HISS gives HgZn₂SSe₂ (Cm) a calculated smallest direct gap of 1.802 eV and a hole mass (harmonic mean over directions) of 0.327 m_e. GW (G0W0@HSE06) predicts that Cd₄Te₂SSe (Cm) has a calculated smallest direct gap of 1.586 eV.